Crystal, Space group, System, measured, Method, Remark, Result
C₃H₁₁NO₇P₂Zn, P1̄, -, -, r2SCAN+rVV10, -, calculated energy band gap 5.59 eV
K3SnSe3, P21/c, -, -, r2SCAN+rVV10, -, electron effective mass 1.30 m_0
LaIr₅Si₂, Immm, -, -, r2SCAN, -, DOS(EF) 0.66 per eV per atom
CaZn2In, Fm-3m, -, -, r2SCAN, -, unscreened plasma frequency 6.83 eV; rms electron group velocity at EF 11.5 ×10⁵ m/s; ρλ 12.2 ×10⁻¹⁶ Ω m²
NdZn3, Pnma, -, -, r2SCAN, -, elastic constant C44 34.0 GPa; elastic constant C55 36.0 GPa; elastic constant C66 45.5 GPa
CoCrO₃, R3̄, -, -, r2SCAN + SOC, -, orbital moment μL of Cr for spins parallel to the c axis -0.018 μ_B; Cr orbital moment for magnetization along the a axis -0.020 μ_B
Ga3AlN4, Pmn21, -, -, G₀W₀@r2SCAN (with r2SCAN's spin-orbit coupling added), -, calculated direct QP gap (G₀W₀+SOC) 4.19 eV; calculated energy difference between the lowest direct and fundamental quasiparticle gaps (G₀W₀ including spin–orbit coupling) 0.00 eV
CuRhF6, R-3, -, -, r2SCAN, -, avg. on-site spring constant k of Cu 272 N/m; avg. on-site spring constant k of Rh 624 N/m; avg. on-site spring constant k of F 144 N/m
RbKI₂, R3̄m, -, -, r2SCAN+rVV10, -, enthalpy of formation -1.70 eV per atom
Rh₆Ga₅, I4/mmm, -, -, r2SCAN, -, calculated energy band gap 0.00 eV
K2PbPuTe4, P2/m, -, -, r2SCAN+rVV10, -, separation of the two highest valence bands in the VBM spin channel 0.00 eV
IrPt, P4/nmm, on the lattice of FePt, -, PBEsol, -, "near-Fermi-level density of states (DOS, window half-width ≈ 0.2 eV) 1.025 states/eV per atom; ⟨vF⟩ 4.861 10⁵ m/s"
Fr₂NbBr₅Cl, I4mm, -, -, r2SCAN+rVV10, -, antiferromagnetic ordering temperature 5.8 K; magnetic transition temperature (MFA) 14 K; TCW -13 K; energy width of the spin-wave spectrum 7.5 meV; maximum magnon velocity v_max 6.0 km/s
Cs₃ZnBr₅, I4/mcm, -, -, r2SCAN+rVV10, -, enthalpy of formation -1.77 eV per atom
Sr₃Ga₃Ge₂SbO₁₄, P321, -, -, r2SCAN, -, highest polar longitudinal optical phonon frequency 831 cm^-1
Cu2AuSiS4, I-42m, -, -, r2SCAN, -, DOS(EF) 0.77 per eV per atom
amorphous AlTiOx (Al:Ti = 62:38), -, -, -, r2SCAN+rVV10, a learned potential made the glass, average Born dynamical charge of aluminum 3.11 e; average Born dynamical charge of oxygen -2.16 e; average Born dynamical charge of titanium 4.53 e
Mg₁₅Sn, P6̄m2, -, -, r2SCAN, -, average interband contribution to Im(ε) in the 800–2500 nm range 80
Pd₅Sn, C2/m, -3% biaxial strain in the (010) plane, -, PET-OMat-S (machine-learned potential), -, lowest q = 0 optical phonon frequency ν_opt (minus sign if imaginary) 90.15 cm^-1
frohbergite (FeTe₂), -, -, -, RPBE, -, total magnetic moment per atom 0.00 μB per atom
tetragonal ZnSiAs₂(110)/cubic CuCl(110), -, -, -, r2SCAN+rVV10, -, ideal work of separation (W_sep) 0.864 J m-2; minimum distance across the interface d_min 2.25 Å; interfacial dipole shift 0.112 eV
tetragonal InGaP₂(100) [zincblende (110)] deposited on orthorhombic Ag₂SO₄(011), -, -, -, r2SCAN+rVV10 with HSE06 band edges, -, VBO (InGaP₂ relative to Ag₂SO₄) 1.36 eV; CBO (InGaP₂ relative to Ag₂SO₄) -0.02 eV
La4InSbS9, P41212, on the r2SCAN structure, optical gap = 2.07 eV, HSE06 with spin-orbit coupling, -, calculated energy band gap 3.15 eV
BaSrHgGe, P4₂/mmc, -, -, PBEsol, -, calculated energy band gap 0.00 eV
YCdInCl₆, P3̄1c, -, -, r2SCAN+rVV10, -, bulk/shear modulus ratio 3.24; longitudinal sound velocity vL 2.94 km/s; transverse acoustic velocity 1.37 km/s; vm 1.55 km/s; Debye temperature TD 148 K; minimum phonon thermal conductivity 0.33 W m⁻¹ K⁻¹
YZrAu₄Zn₂, P4/mmm, -, -, r2SCAN, -, incompressibility 120 GPa
LaY₆In, P4/mmm, -, -, r2SCAN, -, G 25.1 GPa; Young's modulus 62.2 GPa; Poisson ratio 0.24; density 5.13 g/cm³; bulk modulus (K) 39.8 GPa; Ranganathan–Ostoja-Starzewski anisotropy index 1.0
VCrAlC, P6₃mc, -, "VCrAlC (MAX 211, P63/mmc): bulk modulus = 219 GPa (anvil cell compression)", r2SCAN, -, fractional change in magnetic moment per fractional change in volume 2.76; bulk modulus (K) 159 GPa
YU3P4, Cmmm, -, -, r2SCAN, -, number of 4d electrons per yttrium atom in filled states 1.9; number of 6d electrons per uranium atom in filled states 2.6; number of 5f electrons per uranium atom in filled states 2.9; centre of gravity of the occupied U 5f states with respect to the Fermi energy -0.62 eV; number of 3p electrons per phosphorus atom in filled states 3.6; centre of gravity of the occupied P 3p states with respect to the Fermi energy -2.80 eV
Sr₄Ir₄AlSnSi₂, I4mm, -, -, mBEEF, -, "near-Fermi-level density of states (DOS, window half-width ≈ 0.4 eV) 0.507 states/eV per atom; mixing enthalpy with respect to P4mm Sr₂Ir₂AlSi and P4mm Sr₂Ir₂SnSi 4.014 meV per atom"
PbAuO₂, P1̄, -, -, HSE06 with spin-orbit coupling, -, "E_inv (HSE06, negative for inverted bands) 1.97 eV; HSE06+SOC band gap 1.19 eV; HSE06 topological band gap 0.00 eV"
Ni₃(AsO₄)₂, P1̄, at 300 K, -, r2SCAN+U, -, phonon thermal conductivity in the a direction inside one 100 nm grain 4.3 W m⁻¹ K⁻¹; b-axis lattice thermal conductivity of a single 100 nm grain 3.8 W m⁻¹ K⁻¹; κL along c in a single 100 nm grain 3.6 W m⁻¹ K⁻¹